Computed values

Ba2Al3Si (Pmm2) was studied in r2SCAN, where its atomic volume equals 29.8 A^3/atom.
hexagonal CrH (P63/mmc) was studied in r2SCAN, where its atomic volume equals 7.8 A^3/atom.